Simulation summary

With DFT-r2SCAN, we obtain for PbLu$_{2}$F$_{8}$ in C2/m a density of 8.27 g/cm³ and a cohesive energy of 5.58 eV/atom.
Calculations on Ta2B2O7(C2O4) in Amm2 with r2SCAN+rVV10 yield a volume of 18 Å³/atom.
Calculations on alpha-SnO in P4/nmm with HSE06+D3 yield a calculated band gap of 0.0 eV. When SnO (P4/nmm) is measured, the band gap is 0.7 eV.
With DFT-r2SCAN, we obtain for LiNi$_{2}$Ga$_{3}$ in P$\bar{3}$m1 a mean linear thermal expansion at 300 K in the full quasi-harmonic approximation by r2SCAN of 21.8 10⁻⁶/K and a share of the other modes' expansion at 300 K that stiffening modes cancel, by r2SCAN of 0.0 %.
Calculations on beta-PdCu (-2.4% isotropic strain within the (001) plane) with DFT-PBEsol yield a density of 10.91 g/cm³, a mean distance to the nearest neighbour of 2.564 Å, a shortest distance from Cu to its first shell of neighbours of 2.564 Å, a longest distance from Cu to its first shell of neighbours of 2.564 Å and a strain normal to the (001) plane of 4.476 %.
Calculations on GaAlPSb in R3m (-1.5% isotropic strain within the (10$\bar{1}$0) plane) with DFT-PBEsol yield an energy relative to the unstrained cell of 4.746 meV/atom and a mean in-plane stress, positive in tension of -2.120 GPa.
With DFT-r2SCAN, we obtain for Gd$_{2}$PtAs$_{2}$ in P6$_{3}$/mmc a density of 9.64 g/cm³, an energy above competing phases of 8 meV/atom, a cohesive energy of 5.40 eV/atom and a states at Fermi level of 0.24 per eV per atom.
Calculations on ZrNb6 in I4/mmm with PBEsol with the coupling to phonons yield a Sommerfeld coefficient γ of 73.52 mJ/(mol K²).